Calculated properties

* YZrIn2 (P4/mmm): DFT (r2SCAN) calculated band-gap energy 0.0 eV
* C14H18Cl2N2Pd (P-1): r2SCAN+rVV10 abs(C_Q) for Cl 36.5 MHz, highest ν_NQR(Cl) 18.3 MHz
* Au2InSbSe4 (P1): r2SCAN+rVV10 Bader volume averaged over Au sites 27.8 Å^3, Bader volume averaged over In sites 20.4 Å^3, Bader volume averaged over Sb sites 25.8 Å^3, Bader volume averaged over Se sites 30.9 Å^3
* RhAu3Zn7 (Cmcm): DFT (r2SCAN) Im ε_inter at ħω = 3 eV 9.8, Im ε_inter at ħω = 5 eV 5.3
* Na3NO4 (Pbca): DFT (r2SCAN) Bader volume averaged over Na sites 8.5 Å^3, Bader volume averaged over N sites 4.1 Å^3, Bader volume averaged over O sites 15.6 Å^3
* LuTa3O9 (P21/m), hole-type charge carriers: r2SCAN + spin-orbit coupling Seebeck coefficient S at T = 600 K and doping concentration 1e+18 cm⁻³ 812 μV/K, Seebeck coefficient S at T = 600 K and doping concentration 1e+19 cm⁻³ 613 μV/K, Seebeck coefficient S at T = 600 K and doping concentration 1e+20 cm⁻³ 415 μV/K, Seebeck coefficient S at T = 600 K and doping concentration 1e+21 cm⁻³ 219 μV/K
* Y2CuN (Cmcm): DFT (r2SCAN) Bader volume averaged over Y sites 15.7 Å^3, Bader volume averaged over Cu sites 23.9 Å^3, Bader volume averaged over N sites 16.4 Å^3
* BaCaMgP2 (Cmc21): r2SCAN+rVV10 1D u_rms(Ba) at 0 K 0.041 Å, 1D u_rms(Ca) at 0 K 0.052 Å, 1D u_rms(Mg) at 0 K 0.057 Å, 1D u_rms(P) at 0 K 0.053 Å
* Rb2PaCl4F2 (C2/m): r2SCAN+rVV10 distance between the nearest protactinium and fluorine atoms 2.11 Å, distance between the nearest protactinium and chlorine atoms 2.69 Å, distance between the nearest rubidium and fluorine atoms 2.82 Å
* C2H4BrN3 (P21/c): r2SCAN+rVV10 density of states effective mass for electrons 9.5 m_0, CB effective density of states at 300 K 7.3e+20 cm^-3, energy separation between the two lowest conduction bands 0.00 eV, effective mass (holes) 18 m_0, valence-band density-of-states effective mass 18 m_0, N_V (300 K) 2e+21 cm^-3
* ScMg2Cu9 (R-3m): DFT (r2SCAN) product of resistivity and electron mean free path along the least favourable axis 14.2 ×10⁻¹⁶ Ω m²
* Y3BiO6 (R-3): DFT (r2SCAN) V/N 15 Å³ per atom